First-principles data

formula; symmetry; method; spin contribution to the magnetization [T]
InCrO3; R-3; r2SCAN + SOC; 0.62
CrFeRh₆; P4/mmm, tetragonal; r2SCAN + SOC; 0.25
SnVF₄; Cmmm, orthorhombic; r2SCAN + SOC; 0.37
ScMnNi; Imma; r2SCAN + SOC; 0.78